Calculated properties

r2SCAN gives Sc₆V₂₄C₂₅ in Cm a magnetic moment of 0.00 μB per formula unit. HISS gives Mn₂FeGa in P4/mmm (remark: doubtful: it relaxed to a cell whose proportions differ from the given one's by over 8%; other calculations of this phase find no net moment) a magnetic moment of 11.12 μB per formula unit. BLYP gives Y₅Sn₃ in P6₃/mcm a magnetic moment of 0.00 μB per formula unit. LDA (VWN) predicts that LaVNO in P4/mmm has a magnetic moment of 0.00 μB per formula unit. LDA (VWN) gives CdCoO₂ in R3̄m (remark: other calculations of this phase find no net moment) a magnetic moment of 3.03 μB per formula unit. r²SCAN+rVV10 gives europium(II) carbonate (EuCO₃) in P2₁/m (remark: the magnetic order is undecided) a magnetic moment of 7.0 μB per formula unit. r²SCAN+U predicts that molybdenum pentoxide (Mo₂O₅) in P1̄ has a magnetic moment of 0.00 μB per formula unit. r2SCAN gives Ti₃PtC in R3̄c a magnetic moment of 0.00 μB per formula unit. r2SCAN predicts that LuYRh₈B₈ in P4̄m2 has a magnetic moment of 0.00 μB per formula unit. PBE gives Sc4NiAs in I422 a magnetic moment of 1.23 μB per formula unit. r²SCAN+rVV10 predicts that LaNiSb in P63/mmc has a magnetic moment of 0.00 μB per formula unit. PBEsol predicts that MgCdCo₂Ni₂In₂ in P4̄m2 (remark: another spin order may be lower) has a magnetic moment of 1.00 μB per formula unit. PBE gives Heusler FeCo₂Ge a magnetic moment of 5.40 μB per formula unit. PBE predicts that Fe₃CoPt₃Ni₅ in Pmm2 (remark: another spin order may be lower) has a magnetic moment of 14.81 μB per formula unit. r2SCAN predicts that SrCaLu2O5 in Cmcm has a magnetic moment of 0.00 μB per formula unit. r2SCAN gives In₂Ga₃ in I4mm a magnetic moment of 0.00 μB per formula unit.